Calculated properties

| formula | symmetry | system | functional | remark | result |
|---|---|---|---|---|---|
| CrV | Pm3̄m | - | vdW-DF3-opt2 | - | density of states within about 0.4 eV of the Fermi level 1.037 states/eV per atom; energy of mixing from V and Cr in the Im-3m structure -82.21 meV/atom |
| CeLaRu₂Sn₂ | Cm | - | r²SCAN | - | plasma frequency 2.24 eV; rms Fermi velocity 3.12 ×10⁵ m/s; resistivity times mean free path 32.1 ×10⁻¹⁶ Ω m²; lowest plasma frequency 1.37 eV; highest plasma frequency 2.57 eV; resistivity times mean free path along best axis 24.6 ×10⁻¹⁶ Ω m² |
| PbTa₇W₈ | C2/m | short dopant–dopant distance | HSE | doubtful: it includes the strain energy of another functional's geometry | interaction energy of the pair (negative for attraction) -0.191 eV |
| Fr2NaGaCl5F | I4mm | - | N12 | - | mean electron mass 0.50 electron masses |
| cubic GaSb | - | Sb vacancy next to interstitial H | HSE | v_Sb–H_i(-1) can rearrange into a lower defect; v_Sb–H_i(-3) can rearrange into a lower defect; v_Sb–H_i can rearrange into a lower defect; at or just beyond a band edge in HSE06 | transition level above valence band (-1/-3) 0.81 eV; transition level below conduction band (-1/-3) -0.06 eV |
| Ga₂MgPd₂Sc(101̄0) slab | P3̄m1 | terminated by a half layer of PdGa, with ScMg beneath | r²SCAN | - | work function 4.3 eV |
| Co₁₅V₂Zr₂ | R3̄m | - | r2SCAN+SOC | - | magnetic anisotropy constant 0.96 MJ/m³; magnetic anisotropy energy 0.093 meV per magnetic atom; magnetic anisotropy field 2.3 T; magnetic hardness parameter 1.03; bound on the energy product 229 kJ/m³; spin magnetisation 1.07 T |
| AuCrF₆ | R3̄ | - | r2SCAN+U | - | mean on site force constant (Au) 311 N/m; mean on site force constant (Cr) 424 N/m; mean on site force constant (F) 123 N/m |
| As₂Ni₄Sc | P4₂/mnm | - | r²SCAN | - | plasma energy (a) 2.4 eV; plasma energy (c) 3.8 eV |
| MoNa₂O₂S₂ | C2/c | - | HSE12s | - | lowest optical phonon at the zone centre (negative if imaginary) 49.89 cm⁻¹ |
| MnSe₆V₃ | R3 | - | r²SCAN | - | mean Bader basin volume (Mn) 11.5 Å³; mean Bader basin volume (V) 10.7 Å³; mean Bader basin volume (Se) 26.7 Å³ |
| fluorite-type F₂Hg | - | mobile holes (h⁺) | HSE06+SOC | - | Seebeck coefficient at 600 K (doping 1e+18 per cm³) 769 μV/K; Seebeck coefficient at 600 K (doping 1e+19 per cm³) 572 μV/K; Seebeck coefficient at 600 K (doping 1e+20 per cm³) 378 μV/K; Seebeck coefficient at 600 K (doping 1e+21 per cm³) 209 μV/K |